ZrN in P6<sub>3</sub>/mmc, hexagonal; PBEsol; calculated density: 7.41 g/cm³; energy above the convex hull of competing phases: -100 meV atom⁻¹; DOS at the Fermi level: 0.13 per eV per atom; vs lab value: ZrN (B1, Fm-3m): density 7.3 g/cm³ (X-ray)
CdHg4S4Se in R3m; r²SCAN; lowest zone-center optical phonon frequency (negative if imaginary): 18.01 cm^-1